Calculated properties

crystal  symmetry  theory  result
tetragonal Al2GaInN4  P-42m  DFT-PBEsol  conventional cell volume 94.55 Å³; number of atoms in the cell 8; volume per atom 11.82 Å³
tetragonal B2PdS4  I4/m  r²SCAN+rVV10  conventional cell volume 226.2 Å³; number of atoms in the cell 14
orthorhombic Nb2Rh5Ta  Pbam  DFT-r2SCAN  conventional cell volume 243.8 Å³; number of formula units Z 2
monoclinic CoCsRhSe3  P21/m  r²SCAN+rVV10  conventional cell volume 297.7 Å³; number of formula units Z 2; volume per atom 24.81 Å³
tetragonal AgAu3Ba2Sb4  P-4m2  r²SCAN+rVV10  conventional cell volume (10 atoms) 264.6 Å³
monoclinic Nb3Pt4Si4V  Pm  DFT-r2SCAN  conventional cell volume 180.0 Å³; number of atoms in the cell 12
orthorhombic Rh2Se  Cmcm  r²SCAN+rVV10  conventional cell volume 216.5 Å³; number of formula units Z 4
Mg4SiGeO8  F-43m  DFT-PBEsol  conventional cell volume 545.6 Å³; number of formula units Z 4
tetragonal AgCu2InSn8  I4/mmm  MACE-MPA-0 (machine-learned potential)  conventional cell volume 626.9 Å³; number of atoms in the cell 24
Sr2CaAg3  P4/mmm  BLYP  conventional cell volume 178.3 Å³; number of atoms in the cell 6
orthorhombic Ba2Bi2Y  Ibam  r²SCAN+rVV10  conventional cell volume (Z = 4) 851.8 Å³
rhombohedral F48Mg8PoSi7  R-3  DFT-HSE06  conventional cell volume (hexagonal axes, Z = 3) 2365 Å³
Cs2SrU2S7  I4/mmm  r²SCAN+rVV10  conventional cell volume (24 atoms) 737.3 Å³
trigonal Ag2BaCaZn2  P-3m1  optB88-vdW  conventional cell volume 148.2 Å³; number of formula units Z 1; volume per atom 24.70 Å³
TlBO3  C2/c  r²SCAN+rVV10  conventional cell volume 648.0 Å³; number of formula units Z 12
InAl2AsSb2  P3m1  MS2  conventional cell volume 172.8 Å³; number of formula units Z 1; volume per atom 28.80 Å³
trigonal PdSeTe  P3m1  DFT-HSE06  conventional cell volume 65.75 Å³; number of atoms in the cell 3
Zr2I4BrCl  Pm  r²SCAN+D3(BJ)  conventional cell volume 291.6 Å³; number of formula units Z 1; volume per atom 36.45 Å³
rhombohedral BCl2CsO3Zn2  R32  SevenNet-0 (machine-learned potential)  conventional cell volume (hexagonal axes, Z = 3) 647.5 Å³
tetragonal Al5Fe  I4/mcm  DFT-r2SCAN  conventional cell volume (24 atoms) 376.1 Å³
HfSSe  P-3m1  PBE+D3(BJ)  conventional cell volume (Z = 4) 274.4 Å³
triclinic AgF8HgNa2  P-1  DFT-r2SCAN  conventional cell volume 164.4 Å³; number of formula units Z 1
Na4RuO4  I4/m  DFT-r2SCAN  conventional cell volume (Z = 2) 234.9 Å³
orthorhombic HgMg2O3  Immm  DFT-PBE  conventional cell volume 139.7 Å³; number of formula units Z 2